Calculated properties

At the LAK level, Na2Mg2PAs (P4mm) (remark: doubtful: the cell isn't fully relaxed) shows a formation energy of -0.72 eV/atom.
According to PET-OMAD-S+D3(BJ) (machine-learned potential), CaTe (R-3m) (remark: doubtful: the cell is unstable against strain in DFT) has an elastic constant C11 of 44.48 GPa, an elastic constant C12 of 44.34 GPa, an elastic constant C13 of 3.59 GPa, an elastic constant C33 of 21.24 GPa and an elastic constant C44 of -3.46 GPa.
At the HSE06+SOC level, n-type conduction in MgBe2As2 (P-3m1) shows a Seebeck coefficient at 300 K (doping 1e+18 per cm³) of -398 μV/K, a Seebeck coefficient at 300 K (doping 1e+19 per cm³) of -208 μV/K and a Seebeck coefficient at 300 K (doping 1e+20 per cm³) of -65 μV/K.
According to r²SCAN, ZrMnPt2 (I-4m2) has a nearest neighbours (Mn–Pt) of 2.78 Å and a nearest neighbours (Zr–Pt) of 2.78 Å.
At the r²SCAN level, Co2Pt7 (Fmmm) shows a resistivity times mean free path along worst axis of 10.8 ×10⁻¹⁶ Ω m² and a spin polarisation of current of 23 %.
At the r²SCAN level, the (21-30) facet of Ta2IrAl3 (P63/mmc) shows a surface energy of 2.24 J/m2.
According to r²SCAN, BaLaMg2In2 (P-3m1) (remark: metallic, and in good metals electrons carry most of the heat) has a bulk over shear modulus of 1.36, a longitudinal sound speed of 3.79 km/s, a transverse sound speed of 2.31 km/s, a mean sound speed of 2.55 km/s, a Debye temperature of 239 K and a minimum lattice thermal conductivity of 0.46 W/(m K).
At the r²SCAN level, Ca2PdO4 (Pbam) shows a field gradient Vzz (Ca) of 4.27 ×10²¹ V/m², a field gradient's asymmetry (Ca) of 0.78, a quadrupole coupling size (Ca) of 4.21 MHz and a highest NQR line (Ca) of 0.843 MHz.
According to r²SCAN+U, Sr4Ca4CuCo7O24 (Cm) has a states at the Fermi level per eV per atom of its element (Sr 4d) of 0.008, a states at the Fermi level per eV per atom of its element (Ca 3d) of 0.010, a states at the Fermi level per eV per atom of its element (Cu 3d) of 0.54, a states at the Fermi level per eV per atom of its element (Co 3d) of 0.12 and a states at the Fermi level per eV per atom of its element (O 2p) of 0.22.
At the r²SCAN level, SrNiOS (P4/nmm) shows a bulk modulus of 78 GPa.
At the r²SCAN level, KNaGdTaO5 (P4/nmm) (evaluated at temperature T = 300 K) shows a cubic forces at classical thermal displacements percent of harmonic of 16, a four phonon percent of heat carrying phonons scattering of 12 and a tunnelling percent of conductivity of 15.
According to r²SCAN+D3(BJ), the (100) facet of ordered InP0.6Sb0.4 (C2) (4.8 Å slab) (remark: doubtful: it includes the strain energy of another functional's geometry) has a surface energy of 0.96 J/m2.
At the r²SCAN level, kesterite Ag2ZnGeS4 shows a hole mass (in the ab plane) of 1.2 m_e and a hole mass (along c) of 0.90 m_e.
At the r²SCAN+rVV10 level, the (001) facet of Cu2CdSiS4 (I-42m) (remark: may be polar) shows a surface energy of 1.49 J/m2.
According to r²SCAN+SOC, n-type conduction in ordered Mg0.5Cd0.5Te (P3m1) has a highest power factor over relaxation time (300 K) of 14 ×10¹⁰ W/(m K² s), a highest power factor over relaxation time (600 K) of 35 ×10¹⁰ W/(m K² s) and a highest power factor over relaxation time (900 K) of 60 ×10¹⁰ W/(m K² s).
According to HSE, Cs3CaNp2O9 (P-3m1) has a sizes of the largest moments within atomic spheres (Np) of 1.00 μB.
At the r²SCAN+rVV10 level, C14H12MnN2O4S (P-1) shows an electrons per atom (filled shells, N 2p) of 3.4, a band centre from the valence band top (filled shells, N 2p) of -5.17 eV, an electrons per atom (filled shells, H 1s) of 0.7, a band centre from the valence band top (filled shells, H 1s) of -6.87 eV, an electrons per atom (filled shells, Mn 3d) of 5.2 and a band centre from the valence band top (filled shells, Mn 3d) of -1.50 eV.
According to r²SCAN, VMo2S4 (C2/m) has a largest spin moment within a sphere of 2.12 μB.
At the r²SCAN+rVV10 level, the (001) facet of IrBi2 (P21/c) (terminated by Bi over Bi and Ir) shows a work function of 4.37 eV.
At the r²SCAN+rVV10 level, neutral Va_Te in ordered Hg0.25Cd0.75Te (P-4m2) (2g site at (0, 0.5, 0.13), under Te-rich conditions) shows a unrelaxed formation energy of 3.18 eV and a change of net moment of 0.0 μB.
According to HSE06+SOC, Bi3ScS6 (P21/m) has a undoped Seebeck coefficient with scattering by density of states (600 K) of -479 μV/K and a undoped Seebeck coefficient with scattering by density of states (900 K) of -324 μV/K.
At the r²SCAN level, K3CaHg2F9 (P-3m1) shows a formation energy of -2.65 eV/atom.
According to GGA-PBEsol, CsRbSn2O3 (C2) has a hole mass (harmonic mean over directions) of 0.275 m_e, a shear modulus (Hill average) of 12.76 GPa, a Young's modulus (Hill average) of 32.15 GPa, a Poisson's ratio (Hill average) of 0.260 and a longitudinal speed of sound in a polycrystal of 2.819 km/s.
At the r²SCAN+rVV10 level, P63mc AlN(10-10) on Fm-3m NaF(100) shows a work of separation of 1.12 J/m², a shortest distance across of 1.85 Å and an interface dipole of 3.20 eV.